DFT results

[r2SCAN+rVV10] Ba2AgGaS4 [P21/c]: C11 = 109 GPa, C12 = 28.8 GPa, C13 = 41.4 GPa, C22 = 57.7 GPa, C23 = 39.9 GPa, C33 = 83.6 GPa
[DFT (r2SCAN)] ScPd4Ga3 [R-3m]: ρλ along the worst axis = 15.8 ×10⁻¹⁶ Ω m²